Simulation summary

Calculations on the (011) surface of LaB2O4Cl [P-1] (ending in O over BO) with r2SCAN yield a calculated surface band gap of 4.86 eV. With r2SCAN, we obtain for monoclinic Ce2SiS5 [P21/c] a ρ_calc of 4.23 g cm⁻³. In experiments on Ce2SiS5 (P21/c), the density is 4.28 g/cm³ (monoclinic, X-ray density). Calculations on triclinic C3H7O2N [P-1] with r2SCAN + spin-orbit coupling yield a SOC-induced valence-band spin splitting of 0.00 meV, a valence-band spin-splitting coefficient α of 0.00 eV Å, an energy separation of the spin-split conduction bands of 0.00 meV and a conduction-band spin-splitting coefficient α of 0.00 eV Å. Calculations on Cs2MnV2O6Br2 [Cmm2] with r2SCAN+U yield an ω_max of 1026 cm⁻¹, a highest Γ-point LO phonon wavenumber of 1018 cm⁻¹, a centroid of the phonon DOS of 287 cm⁻¹, a Debye temperature from the mean lattice vibrational frequency of 550 K, a largest phonon band gap of 132 cm⁻¹ and an E_ZPE of 53.3 meV atom⁻¹. With HSE06, we obtain for hexagonal MnFe6Ge (manganese iron germanide) [P-6m2] (remark: doubtful: it includes the strain energy of another functional's geometry) a ΔHf of 0.06 eV atom⁻¹. Calculations on tetragonal Ca5Au2Zn intermetallic [I4/mcm] with r2SCAN yield a 3d-projected local density of states at the Fermi level per eV per calcium atom of 0.57, a 5d-projected local density of states at the Fermi level per eV per gold atom of 0.035 and a 3d-projected local density of states at the Fermi level per eV per zinc atom of 0.005. With HSE06, we obtain for Ga on S's site in Y3GaS6 [Cmc21] (site 4a at 0 0.46 0.77) (remark: further charges may be stable) an ε(3+/2+) − Ev of 1.44 eV, an Ec − ε(3+/2+) of 1.66 eV, an ε(2+/+) − Ev of 1.56 eV, an Ec − ε(2+/+) of 1.54 eV, an ε(+/0) − Ev of 2.14 eV and an Ec − ε(+/0) of 0.95 eV. With r2SCAN, we obtain for tetragonal PrIrP (praseodymium iridium phosphide) [I41md] a DOS at the Fermi level (SOC included) of 0.61 per eV per atom.